According to r²SCAN, Ca<sub>3</sub>O<sub>4</sub>Tl<sub>8</sub> (P-3m1, No. 164) has a cell volume of 332.2 Å³ and a number of formula units Z of 1.
According to r2SCAN+U, Ni<sub>2</sub>O<sub>6</sub>PaTl<sub>3</sub> (C2/m, No. 12) has a cell volume (Z = 2) of 353.0 Å³ and a volume per atom of 14.71 Å³.
According to r2SCAN+rVV10, Li<sub>2</sub>MgSe<sub>4</sub>Si (Pmn2<sub>1</sub>, No. 31) has a cell volume (Z = 2) of 372.3 Å³.
At the r²SCAN level, LaNiY<sub>2</sub> (P4mm, No. 99) shows a cell volume (Z = 1) of 111.3 Å³.
According to vdW-DF3-opt2, Ba<sub>2</sub>Br<sub>2</sub>CN<sub>2</sub> (C2/m, No. 12) has a cell volume of 368.4 Å³ and a number of formula units Z of 2.
At the r²SCAN level, CdCu<sub>2</sub>S<sub>3</sub>SiTe (Cm, No. 8) shows a cell volume of 337.9 Å³, a number of formula units Z of 2 and a volume per atom of 21.12 Å³.
At the PET-MAD-S 1.6 (machine-learned potential) level, wurtzite zinc selenide (P6<sub>3</sub>mc, No. 186) shows a cell volume (Z = 2) of 91.14 Å³.
According to GGA-PBEsol, Pb<sub>3</sub>Se<sub>4</sub>Sn (R-3m, No. 166) has a cell volume (hexagonal axes, Z = 3) of 668.6 Å³ and a volume per atom of 27.86 Å³.
At the GGA-PBEsol level, AlIn<sub>2</sub>N<sub>4</sub>Sc (R3m, No. 160) shows a cell volume (hexagonal axes, 24 atoms) of 268.0 Å³.
According to GGA-PBEsol, Ga<sub>3</sub>Si<sub>2</sub>Sr<sub>3</sub>Zn (P-62m, No. 189) has a cell volume of 201.9 Å³ and a number of formula units Z of 1.
At the TPSS level, PdTi<sub>3</sub> (I4/mmm, No. 139) shows a cell volume of 127.8 Å³ and a number of formula units Z of 2.
According to r²SCAN, CoGdIn<sub>5</sub> (P4/mmm, No. 123) has a cell volume of 155.3 Å³ and a number of formula units Z of 1.
At the PBE+U level, hafnium silicate (HfSiO<sub>4</sub>) (C2, No. 5) shows a cell volume of 530.4 Å³ and a number of formula units Z of 4.
According to DFT-LDA, Cs2SrCdCl6 (Fm-3m) has a cell volume of 1191 Å³, a number of formula units Z of 4 and a volume per atom of 29.77 Å³.
At the GGA-PBEsol level, Pt8AgPd3Ge4 (Cm) shows a cell volume of 481.4 Å³ and a number of atoms in the cell of 32.
According to MACE-MPA-0 (machine-learned potential), zinc-blende aluminum nitride has a cell volume of 85.68 Å³ and a number of formula units Z of 4.
According to r²SCAN, Li<sub>4</sub>NbO<sub>12</sub>Ta<sub>3</sub> (R3, No. 146) has a cell volume (hexagonal axes, 60 atoms) of 631.2 Å³.
At the PBEsol+D3(BJ) level, In<sub>2</sub>NP (Pmc2<sub>1</sub>, No. 26) shows a cell volume of 155.7 Å³ and a number of atoms in the cell of 8.
According to r²SCAN, zinc-blende magnesium selenide (F-43m, No. 216) has a cell volume of 209.5 Å³ and a number of atoms in the cell of 8.
According to r²SCAN, HfPtSn (F-43m, No. 216) has a cell volume of 255.4 Å³ and a number of atoms in the cell of 12.
At the HSE06+D3 level, CdGa<sub>2</sub>S<sub>2</sub>Se<sub>2</sub> (C2, No. 5) shows a cell volume of 325.6 Å³, a number of formula units Z of 2 and a volume per atom of 23.26 Å³.
At the PET-OMat-S (machine-learned potential) level, CoFePtTi (P4mm, No. 99) shows a cell volume of 54.26 Å³ and a number of atoms in the cell of 4.
At the PET-OMAD-S+D3(BJ) (machine-learned potential) level, beta-V2O5 (P21/m) shows a cell volume of 153.2 Å³ and a number of formula units Z of 2.
According to EAM (force field), Co4NiAg3 (R-3m) has a cell volume (hexagonal axes) of 327.4 Å³ and a number of atoms in the cell of 24.